DFT results

Crystal  Space group  System  Method  E<sub>A</sub> − E<sub>V</sub> [eV]  Deepest defect level measured from the nearest band edge [eV]
magnesium zinc telluride MgZnTe<sub>2</sub>  P-4m2  P<sub>Te</sub>  r2SCAN+rVV10, against HSE06's band edges  0.58  0.58